Computed values

Within r2SCAN meta-GGA, LaPd5Al2 (Immm) is found to have a La 5d orbital occupancy per atom of 1.9, an occupied La 5d band center relative to the Fermi level of -2.63 eV, a La 4f orbital occupancy per atom of 0.2, an occupied La 4f band center relative to the Fermi level of -2.28 eV, a Pd 4d orbital occupancy per atom of 9.3 and an occupied Pd 4d band center relative to the Fermi level of -3.37 eV.
PtAu4 (I4/m) was studied in r2SCAN meta-GGA, where its Pt 5d orbital occupancy per atom equals 9.3, its occupied Pt 5d band center relative to the Fermi level equals -2.37 eV, its Au 5d orbital occupancy per atom equals 9.7 and its occupied Au 5d band center relative to the Fermi level equals -4.27 eV.
Within r2SCAN meta-GGA, MnIrGa (P-62m) is found to have a Mn 3d orbital occupancy per atom of 5.5, an occupied Mn 3d band center relative to the Fermi level of -2.94 eV, an Ir 5d orbital occupancy per atom of 8.1, an occupied Ir 5d band center relative to the Fermi level of -2.93 eV, a Ga 4s orbital occupancy per atom of 1.2 and an occupied Ga 4s band center relative to the Fermi level of -7.18 eV.
CsInUTe3 (P21/m) was studied in r2SCAN+rVV10, where its U 5f orbital occupancy per atom equals 3.0, its occupied U 5f band center relative to the Fermi level equals -0.65 eV, its Te 5s orbital occupancy per atom equals 1.7, its occupied Te 5s band center relative to the Fermi level equals -10.99 eV, its Te 5p orbital occupancy per atom equals 4.5 and its occupied Te 5p band center relative to the Fermi level equals -2.45 eV.
Ta6AlSn (Pm-3) was studied in r2SCAN meta-GGA, where its Sn 5p orbital occupancy per atom equals 3.0 and its occupied Sn 5p band center relative to the Fermi level equals -3.65 eV.
Within r2SCAN+rVV10, CsRb3Au2P2 (Pm) is found to have a Cs 5p orbital occupancy per atom of 5.9, an occupied Cs 5p band centre relative to the VBM of -9.80 eV, a Rb 4p orbital occupancy per atom of 6.0, an occupied Rb 4p band centre relative to the VBM of -12.53 eV, an Au 5d orbital occupancy per atom of 9.7 and an occupied Au 5d band centre relative to the VBM of -4.10 eV.
Within r2SCAN meta-GGA, La2Pt4In3Ge (P-4m2) is found to have a La 5d orbital occupancy per atom of 1.9, an occupied La 5d band center relative to the Fermi level of -2.53 eV, a La 4f orbital occupancy per atom of 0.2, an occupied La 4f band center relative to the Fermi level of -1.84 eV, a Pt 5d orbital occupancy per atom of 9.0 and an occupied Pt 5d band center relative to the Fermi level of -3.30 eV.
BaCoSb2 (Cmcm) was studied in r2SCAN+rVV10, where its Sb 5p orbital occupancy per atom equals 3.9 and its occupied Sb 5p band center relative to the Fermi level equals -2.97 eV.
Within r2SCAN meta-GGA, Sc3Se (I-4) is found to have a Sc 3d orbital occupancy per atom of 2.0, an occupied Sc 3d band center relative to the Fermi level of -1.18 eV, a Se 4p orbital occupancy per atom of 4.6 and an occupied Se 4p band center relative to the Fermi level of -5.28 eV.
RbLiNpBr5 (C2/c) was studied in r2SCAN+U, where its Rb 4p orbital occupancy per atom equals 6.0, its occupied Rb 4p band centre relative to the VBM equals -10.31 eV, its Np 6d orbital occupancy per atom equals 1.7, its Np 5f orbital occupancy per atom equals 4.2, its occupied Np 5f band centre relative to the VBM equals -0.35 eV and its Br 4p orbital occupancy per atom equals 5.5.
CuNiV4O12 (C2) was studied in r2SCAN+U, where its Cu 3d orbital occupancy per atom equals 9.1, its occupied Cu 3d band centre relative to the VBM equals -3.25 eV, its Ni 3d orbital occupancy per atom equals 8.1, its occupied Ni 3d band centre relative to the VBM equals -2.30 eV, its V 3d orbital occupancy per atom equals 2.9 and its occupied V 3d band centre relative to the VBM equals -3.47 eV.
KZnSnTe3 (P21/m) was studied in r2SCAN+rVV10, where its K 3p orbital occupancy per atom equals 6.0, its occupied K 3p band center relative to the Fermi level equals -14.49 eV, its Zn 3d orbital occupancy per atom equals 10, its occupied Zn 3d band center relative to the Fermi level equals -7.25 eV, its Sn 5s orbital occupancy per atom equals 1.7 and its occupied Sn 5s band center relative to the Fermi level equals -6.54 eV.
Within r2SCAN meta-GGA, Sr3ZnTc2O9 (P-3m1) is found to have a Zn 3d orbital occupancy per atom of 9.9, an occupied Zn 3d band centre relative to the VBM of -5.58 eV, a Tc 4d orbital occupancy per atom of 4.6, an occupied Tc 4d band centre relative to the VBM of -4.74 eV, an O 2p orbital occupancy per atom of 5.1 and an occupied O 2p band centre relative to the VBM of -3.97 eV.
Within r2SCAN meta-GGA, Y2Co3Si (R-3m) is found to have an Y 4d orbital occupancy per atom of 2.4, an occupied Y 4d band center relative to the Fermi level of -2.39 eV, a Co 3d orbital occupancy per atom of 7.8, an occupied Co 3d band center relative to the Fermi level of -2.07 eV, a Si 3p orbital occupancy per atom of 3.1 and an occupied Si 3p band center relative to the Fermi level of -3.57 eV.
BaNbS3 (P63/mmc) was studied in r2SCAN meta-GGA, where its Ba 5p orbital occupancy per atom equals 6.0, its occupied Ba 5p band center relative to the Fermi level equals -14.08 eV, its Nb 4d orbital occupancy per atom equals 3.9, its S 3p orbital occupancy per atom equals 4.8 and its occupied S 3p band center relative to the Fermi level equals -3.73 eV.
Sr2SnO2Se2 (C2/m) was studied in r2SCAN meta-GGA, where its Se 4p orbital occupancy per atom equals 5.0 and its occupied Se 4p band centre relative to the VBM equals -1.36 eV.
Within r2SCAN meta-GGA, Gd2FeCoSi2 (P-4m2) is found to have a Co 3d orbital occupancy per atom of 7.9, an occupied Co 3d band center relative to the Fermi level of -2.07 eV, a Si 3p orbital occupancy per atom of 3.0 and an occupied Si 3p band center relative to the Fermi level of -3.03 eV.
Mo4AlGeC2 (P-6m2) was studied in r2SCAN meta-GGA, where its Mo 4d orbital occupancy per atom equals 5.2, its occupied Mo 4d band center relative to the Fermi level equals -3.62 eV, its Al 3p orbital occupancy per atom equals 2.1, its occupied Al 3p band center relative to the Fermi level equals -3.65 eV, its Ge 4s orbital occupancy per atom equals 1.4 and its occupied Ge 4s band center relative to the Fermi level equals -9.34 eV.
Within r2SCAN meta-GGA, ZrNiPdAl (P63mc) is found to have a Zr 4d orbital occupancy per atom of 2.9, an occupied Zr 4d band center relative to the Fermi level of -2.36 eV, a Ni 3d orbital occupancy per atom of 8.8, an occupied Ni 3d band center relative to the Fermi level of -1.93 eV, a Pd 4d orbital occupancy per atom of 9.2 and an occupied Pd 4d band center relative to the Fermi level of -3.99 eV.
YCdInS4 (Imma) was studied in r2SCAN meta-GGA, where its S 3p orbital occupancy per atom equals 4.9 and its occupied S 3p band centre relative to the VBM equals -1.67 eV.
Within r2SCAN+rVV10, CsKGeBr4 (I4mm) is found to have a Ge 4p orbital occupancy per atom of 1.7, a Br 4p orbital occupancy per atom of 5.5 and an occupied Br 4p band centre relative to the VBM of -2.85 eV.
Ta3Nb4Au (Pmmm) was studied in r2SCAN meta-GGA, where its Ta 5d orbital occupancy per atom equals 4.0, its occupied Ta 5d band center relative to the Fermi level equals -1.76 eV, its Nb 4d orbital occupancy per atom equals 4.3, its occupied Nb 4d band center relative to the Fermi level equals -1.89 eV, its Au 5d orbital occupancy per atom equals 9.4 and its occupied Au 5d band center relative to the Fermi level equals -5.58 eV.
Within r2SCAN+rVV10, Ba3GaSb3 (Cmce) is found to have a Ba 5p orbital occupancy per atom of 6.0, an occupied Ba 5p band centre relative to the VBM of -13.54 eV, a Ga 4s orbital occupancy per atom of 1.2, an occupied Ga 4s band centre relative to the VBM of -6.75 eV, a Ga 4p orbital occupancy per atom of 2.2 and a Sb 5s orbital occupancy per atom of 1.7.
Within r2SCAN+rVV10, CuGaI4 (I-4) is found to have a Cu 3d orbital occupancy per atom of 9.8, an occupied Cu 3d band centre relative to the VBM of -1.01 eV, a Ga 4s orbital occupancy per atom of 1.1, an occupied Ga 4s band centre relative to the VBM of -7.56 eV, a Ga 4p orbital occupancy per atom of 1.8 and an I 5p orbital occupancy per atom of 5.2.